Calculated properties

formula	space group	case	theory	distance from La to its farthest first-shell neighbor [Å]	relative change in volume ΔV/V_0 [%]
Na2La4Ta2S11O	P1	4.5 GPa	DFT (r2SCAN)	3.198	-7.047